{"formula": "La₂EuH₈", "sg": "No. 71", "xc": "r2SCAN", "conventional cell volume (Z = 2) [Å³]": 262.5}
{"formula": "alpha-PtO2", "sg": "P-3m1", "xc": "rVV10", "unit cell volume (Z = 1) [Å³]": 35.82}
{"formula": "In₃AlN₄", "sg": "No. 160", "xc": "PBE", "cell volume (hexagonal axes) [Å³]": 356.5, "number of formula units Z": 3}
{"formula": "yttrium sesquiselenide (Y₂Se₃)", "sg": "No. 166", "xc": "PBE", "unit cell volume (hexagonal axes, 15 atoms) [Å³]": 469.6}
{"formula": "Hf₃SnO₈", "sg": "No. 121", "xc": "revPBE", "conventional cell volume (Z = 2) [Å³]": 281.7}
{"formula": "HfZr₂In", "sg": "No. 123", "xc": "LDA", "volume of the unit cell (4 atoms) [Å³]": 82.15}
{"formula": "ordered GeTe₀.₅S₁.₅", "sg": "No. 5", "xc": "PBEsol", "unit cell volume (12 atoms) [Å³]": 314.8, "volume per atom [Å³]": 26.24}
{"formula": "TiTaO4", "sg": "R-3m", "xc": "CHGNet 0.3.0 (machine-learned potential)", "unit-cell volume (hexagonal axes) [Å³]": 180.2, "number of atoms in the cell": 18}
{"formula": "Mn₃Ni", "sg": "No. 221", "xc": "PBEsol", "remark": "doubtful", "cell volume (4 atoms) [Å³]": 41.06}
{"formula": "TiO2", "sg": "P42/nmc", "xc": "PET-OMat-S (machine-learned potential)", "cell volume (Z = 2) [Å³]": 61.01}
{"formula": "AgTaS2", "sg": "P63mc", "xc": "r2SCAN", "cell volume [Å³]": 144.6, "number of formula units Z": 2}
{"formula": "HfPd2Mg", "sg": "P63/mmc", "xc": "r2SCAN", "volume of the conventional unit cell [Å³]": 140.7, "number of formula units Z": 2, "volume per atom [Å³]": 17.59}
{"formula": "manganese sulphate (MnSO₄)", "sg": "No. 63", "xc": "LAK", "volume of the unit cell (Z = 4) [Å³]": 292.3, "volume per atom [Å³]": 12.18}
{"formula": "Y3Te2Se", "sg": "I4/mmm", "xc": "PBEsol", "unit cell volume [Å³]": 318.5, "number of atoms in the cell": 12, "volume per atom [Å³]": 26.54}
{"formula": "CrHfCN", "sg": "No. 43", "xc": "MACE-MPA-0 (machine-learned potential)", "volume of the unit cell (Z = 8) [Å³]": 331.6, "volume per atom [Å³]": 10.36}
{"formula": "Zr₂CoNiSi₂", "sg": "No. 166", "xc": "PET-OMat-S (machine-learned potential)", "conventional cell volume (hexagonal axes) [Å³]": 302.6, "number of atoms in the cell": 18}
{"formula": "ordered Ru₃Ge₀.₅Sn₀.₅", "sg": "No. 166", "xc": "PET-OMat-S (machine-learned potential)", "volume of the unit cell (hexagonal axes, 24 atoms) [Å³]": 358.8}
{"formula": "ScAg2Zn", "sg": "Fm-3m", "xc": "r2SCAN+D3(BJ)-ATM+SOC", "unit cell volume [Å³]": 274.6, "number of formula units Z": 4, "volume per atom [Å³]": 17.16}
{"formula": "Cs₂CAs₂", "sg": "No. 12", "xc": "r2SCAN+D3(BJ)", "unit cell volume [Å³]": 394.1, "number of atoms in the cell": 10}
{"formula": "Pt₂NiAgCo₈", "sg": "No. 10", "xc": "EAM (force field)", "conventional cell volume (12 atoms) [Å³]": 145.5, "volume per atom [Å³]": 12.12}
{"formula": "B2 ruthenium aluminide", "sg": "No. 221", "xc": "PBEsol", "volume of the unit cell [Å³]": 26.34, "number of formula units Z": 1, "volume per atom [Å³]": 13.17}
{"formula": "Cs3CuCl2F3", "sg": "P-1", "xc": "r2SCAN", "volume of the unit cell (18 atoms) [Å³]": 514.4}
{"formula": "Ti₂NbN₃", "sg": "No. 139", "xc": "PET-OMAD-S (machine-learned potential)", "volume of the unit cell (12 atoms) [Å³]": 116.9, "volume per atom [Å³]": 9.738}
{"formula": "YTiCu", "sg": "No. 129", "xc": "r2SCAN", "conventional cell volume [Å³]": 121.2, "number of formula units Z": 2}